DFT results

Calculations on InGaAlN3 (Imm2) with LDA yield a volume of the conventional unit cell (12 atoms) of 118.9 Å³ and a volume per atom of 9.906 Å³.
With r2SCAN+rVV10, we obtain for triclinic LiZn₃GaS₅ (P1) a cell volume of 389.4 Å³ and a number of formula units Z of 2.
With r²SCAN, we obtain for K2CdZnF6 (Fm-3m) a unit-cell volume (40 atoms) of 597.2 Å³ and a volume per atom of 14.93 Å³.
Calculations on ScV2Ga4 (I4/mmm) with r²SCAN yield a volume of the conventional unit cell of 219.2 Å³ and a number of formula units Z of 2.
With vdW-DF-cx, we obtain for orthorhombic CaIrAu (Imma) a unit cell volume of 229.6 Å³ and a number of atoms in the cell of 12.
Calculations on tetragonal ordered LaMnGe₁.₅Si₀.₅ (I-4m2) with r²SCAN yield a cell volume of 668.8 Å³ and a number of atoms in the cell of 32.
Calculations on monoclinic MnFe₂Pd₃Ni₆ (Pm) with PBEsol yield a volume of the unit cell (12 atoms) of 142.8 Å³ and a volume per atom of 11.90 Å³.
Calculations on orthorhombic Ag₄V₂O₇ (Pbca) with PBE (remark: it relaxed far from the starting structure) yield a unit cell volume of 3295 Å³ and a number of formula units Z of 16.
Calculations on tetragonal LiHgPS₄ (I-4) with PET-MAD-S 1.6+D3(BJ) (machine-learned potential) yield a unit cell volume (14 atoms) of 321.4 Å³ and a volume per atom of 22.96 Å³.
With PBE, we obtain for tetragonal Pb₃Hg₃S₂Se₄ (P4mm) a unit cell volume of 317.1 Å³, a number of formula units Z of 1 and a volume per atom of 26.42 Å³.
With PBE, we obtain for La5AlO9 (R3) a cell volume V (hexagonal axes) of 723.8 Å³, a number of atoms in the cell of 45 and a volume per atom of 16.08 Å³.
Calculations on orthorhombic BaCuSn₂ (Cmcm) with LDA yield a unit cell volume (Z = 4) of 407.0 Å³.
Calculations on B1 HfN with PBE yield a unit cell volume of 93.23 Å³ and a number of formula units Z of 4.
With r²SCAN, we obtain for Ti3Ga2N2 (P-3m1) a unit cell volume of 89.74 Å³ and a number of atoms in the cell of 7.
Calculations on rhombohedral Sc₃Ti₂N₅ (R-3m) with r²SCAN yield a unit cell volume (hexagonal axes) of 314.7 Å³, a number of atoms in the cell of 30 and a volume per atom of 10.49 Å³.
With HSE06, we obtain for cubic ZnTiF₆ (Fm-3m) a cell volume of 471.4 Å³ and a number of atoms in the cell of 32.
With PBEsol, we obtain for orthorhombic Hg₂SSe (Pmm2) a unit cell volume of 324.6 Å³, a number of formula units Z of 3 and a volume per atom of 27.05 Å³.
With r²SCAN, we obtain for orthorhombic Zr₃N₄ (Cmcm) a volume of the conventional unit cell (28 atoms) of 343.3 Å³.
With PBE, we obtain for In2B5AlN8 (P3m1) a unit cell volume of 139.3 Å³ and a number of atoms in the cell of 16.
With r2SCANh, we obtain for natrotantite (Na₂Ta₄O₁₁) a unit cell volume (hexagonal axes, 102 atoms) of 1217 Å³.
With PBE+D3(BJ), we obtain for trigonal Bi₂Te (P-3m1) a volume of the unit cell of 402.5 Å³, a number of formula units Z of 4 and a volume per atom of 33.54 Å³.
Calculations on hexagonal La₃WO₆(BO₃) (P6₃) with r²SCAN yield a cell volume V of 380.0 Å³ and a number of atoms in the cell of 28.
With vdW-DF-C09, we obtain for Cd8S2Te3Se3 (P1) a conventional cell volume of 475.2 Å³, a number of formula units Z of 1 and a volume per atom of 29.70 Å³.
With LDA, we obtain for tetragonal PbCaTi₂O₆ (P4/mmm) a cell volume of 113.6 Å³ and a number of atoms in the cell of 10.
With PBEsol, we obtain for trigonal Pb₂SnTi₃O₉ (P-3m1) a unit cell volume (Z = 1) of 179.7 Å³.
With PBEsol, we obtain for GaB3N3P (Amm2) a unit-cell volume of 199.9 Å³, a number of atoms in the cell of 16 and a volume per atom of 12.50 Å³.
Calculations on rhombohedral Cs₂RbAg₃As₂ (R-3m) with r2SCAN+rVV10 yield a conventional cell volume (hexagonal axes) of 758.6 Å³, a number of atoms in the cell of 24 and a volume per atom of 31.61 Å³.
Calculations on In2Ga5N6Sb (R3m) with r²SCAN yield a cell volume V (hexagonal axes) of 628.5 Å³ and a number of formula units Z of 3.
With PBE, we obtain for Cu (Fm-3m) a unit cell volume of 47.91 Å³ and a number of atoms in the cell of 4.
With PBE, we obtain for W (Im-3m) a unit cell volume of 32.27 Å³ and a number of atoms in the cell of 2.
Calculations on YBeI (P-3m1) with r2SCAN+rVV10 yield a cell volume (6 atoms) of 157.0 Å³.
Calculations on tetragonal NiCuGa₄ (I4/mcm) with r²SCAN yield a unit cell volume (24 atoms) of 349.9 Å³ and a volume per atom of 14.58 Å³.